Crystal  Symmetry  Functional  Sc 3d PDOS at EF (states/eV/Sc atom)  Si 3p PDOS at EF (states/eV/Si atom)  Sb 5s PDOS at EF (states/eV/Sb atom)  Sb 5p PDOS at EF (states/eV/Sb atom)  Se 4p PDOS at EF (states/eV/Se atom)
Sc₆Si₂SbSe₃  No. 12  r²SCAN  0.35  0.083  0.001  0.083  0.042